Computed values

| compound | symmetry | system | method | E_vac − EF [eV] |
|---|---|---|---|---|
| Fe3Co4 | I4/mmm | (107) surface | r2SCAN meta-GGA | 4.90 |